Computed values

C5H3BrOS (space group P21/c) by r2SCAN meta-GGA => r2SCAN gap without the coupling 2.70 eV
monoclinic zirconium dioxide, Al–Ta defect pair (Al_Zr–Ta_Zr) by HSE06 hybrid DFT => binding energy (positive if they attract) (Fermi level at mid-gap) 0.38 eV, binding energy (positive if they attract) (Fermi level at the conduction band's bottom) 0.15 eV, binding energy (positive if they attract) (between neutral defects) 4.04 eV
Pr3Ga3Ge2O10S3 (space group P-62c) by PBE+D3 => energy of formation -2.16 eV per atom
TaNb2MoCo2 (space group Fmm2) by r2SCAN meta-GGA => quadrupole coupling size (Nb) 46.8 MHz, highest NQR line (Nb) 7.50 MHz, field gradient Vzz (Mo) -1.24 ×10²¹ V/m², field gradient's asymmetry (Mo) 0.80, quadrupole coupling size (Mo) 0.657 MHz, highest NQR line (Mo) 0.180 MHz
Bi3NbO7 (space group C2221), (110) surface, ending in half a plane of O over Bi, Bi, half a plane of O and O, from the bulk band edges by r2SCAN meta-GGA => surface ionization energy 5.12 eV
GdBiO4 (space group C2/c), at T = 300 K by r2SCAN meta-GGA => lattice thermal conductivity within one 100 nm grain (a) 3.9 W/(m K), lattice thermal conductivity within one 100 nm grain (b) 2.4 W/(m K), lattice thermal conductivity within one 100 nm grain (c) 3.6 W/(m K)
Eu3Bi2S4F4(001) (space group I4/mmm), BiS termination above S by r2SCAN+rVV10 => tensile surface stress averaged over directions 0.0 N/m
La6Pd2Sn (space group Immm) by r2SCAN meta-GGA => mean Bader basin volume (La) 30.0 Å³, mean Bader basin volume (Pd) 29.2 Å³, mean Bader basin volume (Sn) 45.3 Å³
Y3Au2Zn2Si4 (space group Immm) by r2SCAN meta-GGA => electrons per atom (filled shells, Y 4d) 2.2, band centre from the Fermi level (filled shells, Y 4d) -2.86 eV, electrons per atom (filled shells, Au 5d) 9.5, band centre from the Fermi level (filled shells, Au 5d) -5.98 eV, electrons per atom (filled shells, Zn 3d) 9.9, band centre from the Fermi level (filled shells, Zn 3d) -8.20 eV
FeNi3S4 (space group P-43m) by MACE-MPA-0 (machine-learned potential) => longitudinal speed of sound in a polycrystal 4.435 km/s, transverse speed of sound in a polycrystal 2.249 km/s, elastic Debye temperature 294.6 K
bixbyite yttria, Si–O defect pair (Si_Y–O_i) by PBE0 => binding energy (positive if they attract) (Si_Y(+1) + O_i(0) → Si_Y–O_i(+1)) 0.51 eV, binding energy (positive if they attract) (Si_Y(+1) + O_i(-2) → Si_Y–O_i(-1)) 1.03 eV, binding energy (positive if they attract) (Si_Y(-1) + O_i(-2) → Si_Y–O_i(-3)) -0.19 eV
CaRh3B2 (space group P6/mmm) by r2SCAN meta-GGA => states at the Fermi level per eV per atom of its element (Ca 3d) 0.091, states at the Fermi level per eV per atom of its element (Rh 4d) 0.20, states at the Fermi level per eV per atom of its element (B 2p) 0.099